Computed values

Within hybrid DFT (HSE06), SiS in Cmc21 is found to have a computed E_g^dir of 0.97 eV and a computed band-gap energy (incl. SOC) of 0.83 eV.

Within PET-OMat-S (machine-learned potential), hcp Fe (-0.75% equibiaxial strain in (112̄0)) is found to have a minimum optical phonon frequency ω_min at the Γ point (imaginary modes negative) of 265.9 cm^-1.

AuPS₄ in P1̄ was studied in HSE06 with spin-orbit coupling, where its HSE06 VBM valley splitting equals 0.000 meV, its relative weight of the Rashba component in the HSE06 conduction-band-edge spin texture equals 0.00 % and its Rashba character of the spin texture around the valence band maximum in HSE06 equals 0.00 %.

C₂H₆Cl₅SeTa in Cmc2₁ was studied in r2SCAN+D3(BJ), where its volume equals 17.2 Å³/atom.